Calculated properties

Task: estimate the DFT-r2SCAN result for monoclinic intermetallic Ag5Ga (space group C2/m).
Answer: unit cell volume 204.7 Å³ and number of atoms in the cell 12

Q: What does DFT-r2SCAN give for orthorhombic Cd3 Se2 Sn2 Te3 (space group Imm2)?
A: The volume of the conventional unit cell (Z = 2) is 551.8 Å³.

Task: estimate the DFT-PBEsol result for tetragonal intermetallic UOsGa5 (space group P4/mmm).
Answer: volume of the conventional unit cell (7 atoms) 123.7 Å³

Task: estimate the DFT-PBEsol result for La2Ag2SiSn (space group P3m1).
Answer: cell volume V (6 atoms) 144.4 Å³

Q: What does r2SCAN+rVV10 give for YNBr (space group C2/m)?
A: The conventional cell volume is 254.9 Å³ and the number of formula units Z is 4.

Task: estimate the r2SCAN+U result for CaFeSi4O10 (space group P4/ncc).
Answer: unit-cell volume 828.8 Å³, number of atoms in the cell 64 and volume per atom 12.95 Å³

Task: estimate the r2SCAN+SOC result for monoclinic sodium actinium lutetium sulfide Na2AcLuS4 (space group P2/m).
Answer: cell volume (8 atoms) 196.4 Å³

Q: What does DFT-r2SCAN give for KBaCu2S4 (space group Amm2)?
A: The volume of the unit cell (Z = 2) is 398.2 Å³.

Task: estimate the rVV10+SOC result for InGa3PSb3 (space group P3m1).
Answer: unit cell volume (8 atoms) 237.0 Å³

Q: What does r2SCAN+rVV10 give for orthorhombic intermetallic Mg3Pd3Zn2 (space group Immm)?
A: The unit cell volume is 242.6 Å³ and the number of formula units Z is 2.

Q: What does rev-vdW-DF2 give for α-germanium monosulfide?
A: The cell volume is 166.5 Å³, the number of atoms in the cell is 8 and the volume per atom is 20.81 Å³.

Q: What does MACE-MPA-0 (machine-learned potential) give for orthorhombic O6 Si2 Sn1 (space group C222)?
A: The unit cell volume is 296.8 Å³ and the number of formula units Z is 2.

Task: estimate the DFT-r2SCAN result for monoclinic mercury molybdenum oxide Hg2Mo2O7 (space group P2/c).
Answer: volume of the unit cell 335.3 Å³, number of atoms in the cell 22 and volume per atom 15.24 Å³

Q: What does MACE-MPA-0 (machine-learned potential) give for tetragonal strontium lead tin oxide Sr2PbSnO (space group P4/mmm)?
A: The unit cell volume (5 atoms) is 131.5 Å³.

Q: What does DFT-r2SCAN give for NaLi2PSe4 (space group I-42m)?
A: The unit cell volume (16 atoms) is 373.9 Å³.

Task: estimate the PET-MAD-S 1.6+D3(BJ) (machine-learned potential) result for tetragonal C3 Si1 (space group P-4m2).
Answer: cell volume V 31.57 Å³, number of formula units Z 1 and volume per atom 7.893 Å³

Q: What does PBEsol+D3 give for monoclinic N4 Si2 Sn1 (space group P21/m)?
A: The unit cell volume is 173.8 Å³ and the number of formula units Z is 2.

Q: What does DFT-PBEsol give for monoclinic tin bismuth sulfide Sn2Bi2S5 (space group Cm)?
A: The cell volume is 466.2 Å³, the number of formula units Z is 2 and the volume per atom is 25.90 Å³.

Q: What does DFT-PBEsol give for monoclinic Br1 Hg1 I3 Ti2 (space group Cm)?
A: The unit cell volume (14 atoms) is 430.6 Å³ and the volume per atom is 30.76 Å³.

Task: estimate the PET-MAD-S 1.6 (machine-learned potential) result for tetragonal hafnium titanium platinum antimonide HfTi2Pt4Sb4 (space group I-42m).
Answer: unit cell volume (Z = 2) 490.0 Å³

Q: What does r2SCAN+rVV10 give for PdCu2Sb2 (space group Pmn21)?
A: The conventional cell volume is 1494 Å³ and the number of formula units Z is 16.

Task: estimate the DFT-r2SCAN result for monoclinic Au1 Cs2 O4 P1 (space group C2/m).
Answer: volume of the conventional unit cell (Z = 4) 748.2 Å³

Task: estimate the DFT-PBE result for orthorhombic tellurium (space group Immm).
Answer: unit cell volume (6 atoms) 200.0 Å³

Task: estimate the DFT-r2SCAN result for Fe2RuH6 (space group I4/mmm).
Answer: volume of the conventional unit cell 127.8 Å³ and number of formula units Z 2

Task: estimate the r2SCAN+rVV10 result for trigonal thallium silver selenide TlAgSe2 (space group P-31m).
Answer: cell volume 662.2 Å³ and number of formula units Z 6

Q: What does PET-OMAD-S (machine-learned potential) give for trigonal Bi2 Ga3 P1 (space group P3m1)?
A: The conventional cell volume (Z = 1) is 164.9 Å³.

Q: What does AM05 give for orthorhombic thallium strontium iodide TlSrI3 (space group Cmcm)?
A: The unit cell volume is 835.5 Å³ and the number of atoms in the cell is 20.

Task: estimate the PET-OMat-S (machine-learned potential) result for orthorhombic tungsten molybdenum titanium carbide WMo3TiC5 (space group Amm2).
Answer: unit cell volume 209.7 Å³ and number of formula units Z 2

Task: estimate the DFT-PBE result for RbPbInP2 (space group P-4m2).
Answer: volume of the unit cell (5 atoms) 188.9 Å³

Task: estimate the DFT-HSE06 result for Sr5Bi2O2 (space group Ima2).
Answer: volume of the conventional unit cell 1092 Å³ and number of atoms in the cell 36

Q: What does PET-OMAD-S+D3(BJ) (machine-learned potential) give for Hf3TiS8 (space group P2/m)?
A: The volume of the unit cell is 233.0 Å³ and the number of formula units Z is 1.

Task: estimate the DFT-r2SCAN result for Sc2RuPd (space group Fm-3m).
Answer: conventional cell volume (Z = 4) 270.2 Å³ and volume per atom 16.89 Å³